Simulation summary

Mg2CdZnS4 (I-42m), Mg vacancy by r2SCAN with HSE06 band edges -> (-1/-2) defect level above the top of the valence band 1.92 eV, (-1/-2) defect level below the bottom of the conduction band 1.54 eV
monoclinic HfO2 (P21/c), S on O's site next to Zr on Hf's site by DFT-HSE06 -> (+4/+2) defect level above the top of the valence band 1.42 eV, (+4/+2) defect level below the bottom of the conduction band 4.26 eV, (+2/0) defect level above the top of the valence band 2.03 eV, (+2/0) defect level below the bottom of the conduction band 3.66 eV, (0/-1) defect level above the top of the valence band 5.29 eV, (0/-1) defect level below the bottom of the conduction band 0.39 eV
NaCdAs (Pnma, orthorhombic), V_As by DFT-HSE06 -> (+1/0) defect level above the top of the valence band 0.23 eV, (+1/0) defect level below the bottom of the conduction band 0.00 eV
Ta9VO25 (I-4, tetragonal), Fe_Ta, 8g (0.12, 0.68, 1.0) by r2SCAN with HSE06 band edges (remark: further charges may be stable) -> (-2/-3) defect level above the top of the valence band 3.55 eV, (-2/-3) defect level below the bottom of the conduction band 0.50 eV
In2Ti2O7 (C2/m, monoclinic), Cl_O, on the 8j site with fractional coordinates 0.23, 0.17, 0.21 by r2SCAN with HSE06 band edges (remark: further charges may be stable) -> (+1/0) defect level above the top of the valence band 3.79 eV, (+1/0) defect level below the bottom of the conduction band 1.08 eV
stannite-type CZSiS, N_S by DFT-HSE06 -> (0/-1) defect level above the top of the valence band 0.61 eV, (0/-1) defect level below the bottom of the conduction band 1.94 eV
CaAs2O6 (P-31m), interstitial O by DD-RSH-CAM -> (+1/0) defect level above the top of the valence band 3.21 eV, (+1/0) defect level below the bottom of the conduction band 4.46 eV, (0/-2) defect level above the top of the valence band 6.43 eV, (0/-2) defect level below the bottom of the conduction band 1.25 eV
indium gallium zinc oxide (InGaZnO4) (P2/m, monoclinic), N_O-N_O pair, ordered alloy by DFT-r2SCAN (remark: N_O–N_O(+4) can rearrange into a lower defect; N_O–N_O(+4) may not be converged; N_O–N_O(+3) may not be converged) -> (+4/+3) defect level above the top of the valence band 0.37 eV
GaAlN2 (Pmc21, orthorhombic), N_i by DFT-HSE06 (remark: further charges may be stable) -> (0/-1) defect level above the top of the valence band 2.84 eV, (0/-1) defect level below the bottom of the conduction band 1.53 eV
beta-gallia, Zn_Ga by DFT-HSE06 -> (+1/0) defect level above the top of the valence band 0.67 eV, (+1/0) defect level below the bottom of the conduction band 3.51 eV, (0/-1) defect level above the top of the valence band 0.98 eV, (0/-1) defect level below the bottom of the conduction band 3.21 eV; vs experiment: Ga2O3 (β, C2/m): defect level above the valence band = 0.79 eV (film, for Zn, deep acceptor, Zn on Ga site, Mg-Zn co-doped, optical absorption)
hafnium titanate (HfTiO4) (I41/a, tetragonal), H_i by DD-RSH-CAM -> (+1/0) defect level above the top of the valence band 4.06 eV, (+1/0) defect level below the bottom of the conduction band 1.91 eV, (0/-1) defect level above the top of the valence band 5.57 eV, (0/-1) defect level below the bottom of the conduction band 0.39 eV
cubic gallium mononitride, Fe_Ga by r2SCAN with HSE06 band edges -> (+2/+1) defect level above the top of the valence band 0.06 eV, (+2/+1) defect level below the bottom of the conduction band 2.95 eV, (+1/0) defect level above the top of the valence band 0.66 eV, (+1/0) defect level below the bottom of the conduction band 2.34 eV